{"compound": "In7P2As2Sb3", "space_group": "I-4m2", "system": "neutral As interstitial, 28-atom cell, from the pure elements", "method": "rVV10", "remark": "doubtful: it includes the strain energy of another functional's geometry", "defect formation energy [eV]": 2.32}
{"compound": "CeF4Rb", "space_group": "Pnma, No. 62", "method": "HSE06", "computed minimum direct energy gap [eV]": 4.77}
{"compound": "Mn2O4Ti", "space_group": "P4322, No. 95", "method": "r2SCAN+U", "computed energy band gap [eV]": 1.78}
{"compound": "Hf2VSSe5", "space_group": "P3m1", "method": "MS2", "magnetic moment [Bohr magnetons per atom]": 0.12}
{"compound": "Ba3In7Ga4", "space_group": "C2/m", "method": "r²SCAN", "average Bader volume of Ba [Å^3]": 27.7, "average Bader volume of In [Å^3]": 28.5, "average Bader volume of Ga [Å^3]": 25.3}
{"compound": "As2AuCuRb4", "space_group": "C2/m, No. 12", "method": "r2SCAN+rVV10", "V/N [Å³ per atom]": 30.8}
{"compound": "IrMo5Nb6", "space_group": "Immm, No. 71", "method": "r²SCAN", "unscreened Drude plasma energy [eV]": 5.68, "lowest unscreened intraband plasma energy over electric-field directions [eV]": 5.52, "lowest plasmon energy [eV]": 11.63, "negative of the ratio of the real to the imaginary part of the permittivity at 633 nm": 0.22, "solar energy absorption of an opaque layer [%]": 34, "daylight transmission at 10 nm thickness [%]": 16}
{"compound": "Co9NdSi2", "space_group": "I41/amd, No. 141", "method": "r²SCAN", "total magnetization excluding 4f moments [μB per formula unit]": 12.82, "magnetic polarization J with 4f moments omitted [T]": 1.00, "percentage spin polarisation at EF without 4f moments": -27}
{"compound": "Mg6CdZnO8", "space_group": "P4/mmm", "system": "N on O's site, site 2f at 0 0.5 0, in the growth that favours it most", "method": "r2SCAN with HSE06 band edges", "formation energy at the VBM for charge state 0 [eV]": 3.24, "formation energy at the VBM for charge state -1 [eV]": 4.38}
{"compound": "Cr3Rh", "space_group": "Pm-3n, No. 223", "method": "r²SCAN", "unscreened Drude plasma energy [eV]": 2.22, "lowest plasmon energy [eV]": 10.37, "solar energy absorption of an opaque layer [%]": 39, "daylight transmission at 10 nm thickness [%]": 14, "average imaginary part of the interband relative permittivity (800–2500 nm)": 55}
{"compound": "Ca3GaP3", "space_group": "Pnma", "method": "HSE06", "computed energy band gap [eV]": 1.29}
{"compound": "Tb3Co11B4", "space_group": "P6/mmm", "system": "(10-11) surface, ending in TbCo3B over Co", "method": "r²SCAN", "workfunction [eV]": 3.63}